AlCr₂VB₄ (Pmmm, No. 47), W incorporated on the vanadium sublattice (W(V)), on 1 of 4 sublattice sites by optB86b-vdW (remark: doubtful: it includes the strain energy of another functional's geometry) => substitution energy 1.47 eV
Pt₄Fe₅ (I4/mmm, No. 139) by r2SCAN => mean Bader basin volume (Fe) 10.6 Å³, mean Bader basin volume (Pt) 17.8 Å³
rutile TiO₂, K interstitial migration, q = +1 by r2SCAN => migration barrier (along [0 0 1]) 1.56 eV, upper bound on the migration barrier (in all three dimensions) 1.67 eV
Mg5Pd2Ga5 (C2/m) by r2SCAN => theoretical band gap 0.00 eV
IrTcZr₂ (Fm-3m, No. 225) by r2SCAN => permittivity at 633 nm (ε1) 9.6, permittivity at 633 nm (ε2) 29
AlGa₅NP₅ (Pm, No. 6) by DD-PBE0 => theoretical widest gap near the Fermi level 0.911 eV, theoretical gap between filled and empty levels 0.911 eV
ScLaGe₂O₇ (C2, No. 5), conduction electrons by HSE06+SOC => Seebeck coefficient at 600 K (doping 1e+18 per cm³) -489 μV/K, Seebeck coefficient at 600 K (doping 1e+19 per cm³) -294 μV/K, Seebeck coefficient at 600 K (doping 1e+20 per cm³) -121 μV/K
SnInSb (P3m1, No. 156) by SevenNet-l3i5 (machine-learned potential) => lowest optical phonon at the zone centre (negative if imaginary) 61.32 cm⁻¹
Ga₂ZrSc (Amm2, No. 38) by r2SCAN => states at the Fermi level per eV per atom of its element (Sc 3d) 1.00, states at the Fermi level per eV per atom of its element (Zr 4d) 1.16, states at the Fermi level per eV per atom of its element (Ga 4s) 0.008, states at the Fermi level per eV per atom of its element (Ga 4p) 0.24
AlW₅V₆ (Cmmm, No. 65) by r2SCAN => colour CIELAB (L*) 80, colour CIELAB (a*) 2, colour CIELAB (b*) 4, colour CIELAB (C*) 4
CdNb₈ (I4/mmm, No. 139) by r2SCAN => density 8.632 g/cm³, mean distance to the nearest neighbour 2.842 Å, lattice constant a 9.843 Å, lattice constant c 3.398 Å, mean distance from the Cd site to its 14 nearest neighbours 3.091 Å
TaTiPbKO₆ (P4/mmm, No. 123) by r2SCAN => energy of formation -2.72 eV per atom
RhNb₃P₆O₂₄ (R3, No. 146), holes by HSE06+SOC (remark: The holes are so heavy that they may hop rather than move in bands, which the calculation assumes) => Seebeck coefficient at 300 K (doping 1e+18 per cm³) 725 μV/K, Seebeck coefficient at 300 K (doping 1e+19 per cm³) 527 μV/K, Seebeck coefficient at 300 K (doping 1e+20 per cm³) 326 μV/K, Seebeck coefficient at 300 K (doping 1e+21 per cm³) 108 μV/K
Mo₂EuRbO₈ (P4/nnc, No. 126) by r2SCAN => energy above hull 0.0 meV/atom, cohesive energy 5.56 eV/atom, density 4.92 g/cm³
Zn₄CdS₅ (P3m1, No. 156), Li incorporated on the Zn sublattice (LiZn), on the 1b lattice site, (x, y, z) = (1/3, 2/3, 0.1) by r2SCAN with HSE06 band edges (remark: further charges may be stable) => transition level above valence band (0/-1) 0.17 eV, transition level below conduction band (0/-1) 2.39 eV
Cr₂ScAgO₇ (C2, No. 5) by r2SCAN+U => bulk modulus 97 GPa
C22H30N4O6 (P-1) by r2SCAN+rVV10 => mean electron mass 22.00 electron masses
PtRh₅Mo₂ (Amm2, No. 38) by r2SCAN => mean Bader charge (Mo) 1.07 e, mean Bader charge (Rh) -0.29 e, mean Bader charge (Pt) -0.68 e
SrCaIr2 (Amm2) by r2SCAN => field gradient Vzz (Sr) 3.52 ×10²¹ V/m², field gradient's asymmetry (Sr) 0.19, quadrupole coupling size (Sr) 25.9 MHz, highest NQR line (Sr) 4.31 MHz, field gradient Vzz (Ca) 2.18 ×10²¹ V/m², field gradient's asymmetry (Ca) 0.41
CrCuSr₂O₃S (P4/nmm, No. 129) by r2SCAN => hole mass (in the ab plane) 2.6 m_e
CaPS₄ (P-1, No. 2) by HSE06 => theoretical band gap 3.44 eV
LuLaTe₆ (Amm2, No. 38) by r2SCAN+rVV10 => shear modulus 24 GPa, Young's modulus 62 GPa
Co₈₃Nb₆Ta₆Zr₅ glass by r2SCAN (remark: a learned potential made the glass) => harmonic heat capacity (500 K) 0.347 J/(g K), harmonic heat capacity (600 K) 0.350 J/(g K)
Nb₅Se₄ (I4/m, No. 87), -1.5% strain applied along the [100] axis by r2SCAN => density of states within about 0.2 eV of the Fermi level 0.510 states/eV per atom, energy relative to the unstrained cell 1.082 meV/atom, uniaxial stress, positive in tension -1.262 GPa
Y3Ir2PtZn3 (P-62m) by r2SCAN => interband ε2 (3 eV) 17, interband ε2 (5 eV) 6.7
Al₄NPAs₂ (P-4m2, No. 115) by PET-MAD-S 1.6 (machine-learned potential) => volume 18.5 Å³ per atom
IrYbSb (Pnma, No. 62) by r2SCAN => magnetisation 0.052 T, spin polarisation at Fermi level -64 %
amorphous (Ta₂O₅)₀.₇₅₄(GeO₂)₀.₂₄₆ by r2SCAN+rVV10 (remark: a learned potential made the glass) => density 6.909 g/cm³, Young's modulus 82.872 GPa, mean coordination of the cations 5.328, mean bond length 1.924 Å, formation energy -2.857 eV/atom
mullite-type Mn₂LaO₅ by r2SCAN+U => mean phonon frequency (La) 144 cm-1, mean phonon frequency (Mn) 308 cm-1, mean phonon frequency (O) 439 cm-1
Ba3S2 (R-3m) by r2SCAN+rVV10 => energy of formation -1.90 eV per atom
Zr3O3N2 (Cm), N vacancy, site 2a at 0.56 0 0.36 by DD-RSH-CAM (remark: further charges may be stable) => transition level above valence band (+3/+2) 2.15 eV, transition level below conduction band (+3/+2) 2.44 eV, transition level above valence band (+2/+1) 2.65 eV, transition level below conduction band (+2/+1) 1.94 eV
NiCu₂SbS₄ (I-42m, No. 121) by r2SCAN => energy of formation -0.29 eV per atom